| formula | symmetry | method | result |
|---|---|---|---|
| CaMgSe$_2$ | R-3m | vdW-DF-C09 | unit-cell volume (hexagonal axes, Z = 3) 274.8 Å³ |
| Bi$_2$InSbTe$_6$ | Cm | PBE+D3(BJ) | unit-cell volume 646.6 Å³; number of atoms in the cell 20 |
| LaYPo$_2$ | P4/mmm | r2SCAN-L | unit-cell volume 136.9 Å³; number of atoms in the cell 4 |
| Cd2SnGeAs4 | Aem2 | PET-OMat-S (machine-learned potential) | unit-cell volume 902.5 Å³; number of formula units Z 4 |
| Te | C2 | PET-OMAD-S (machine-learned potential) | unit-cell volume (6 atoms) 190.9 Å³ |
| ordered In$_{0.5}$Ga$_{0.5}$Te | P-3m1 | r2SCAN+rVV10 | unit-cell volume 265.7 Å³; number of atoms in the cell 8 |
| Cu$_2$SiS$_2$Se | Imm2 | PET-OMAD-S (machine-learned potential) | unit-cell volume (Z = 2) 217.5 Å³ |
| Ga$_2$TeS | Ima2 | PBE | unit-cell volume 424.9 Å³; number of formula units Z 4 |
| Ca4SiO2 | P4mm | r²SCAN | unit-cell volume 1336 Å³; number of atoms in the cell 70; volume per atom 19.08 Å³ |
| B11 ZrAg | P4/nmm | PBEsol | unit-cell volume (Z = 2) 77.49 Å³ |
| Hf2Si | I4/mcm | PBEsol | unit-cell volume (12 atoms) 218.0 Å³; volume per atom 18.17 Å³ |
| ScBN$_2$ | P4/mmm | PET-OMAD-S (machine-learned potential) | unit-cell volume 36.48 Å³; number of atoms in the cell 4 |
| Ag | - | MACE-MPA-0 (machine-learned potential) | unit-cell volume 72.07 Å³; number of atoms in the cell 4 |
| InSn$_2$ | P2 | PBE+D3 | unit-cell volume 340.3 Å³; number of formula units Z 4 |
| FeRhAl$_2$ | P4/mmm | SevenNet-0 (machine-learned potential) | unit-cell volume 50.98 Å³; number of formula units Z 1; volume per atom 12.74 Å³ |
| vacancy-ordered double perovskite K$_2$SnI$_6$ | Fm-3m | PET-OMat-S (machine-learned potential) | unit-cell volume (Z = 4) 1636 Å³; volume per atom 45.46 Å³ |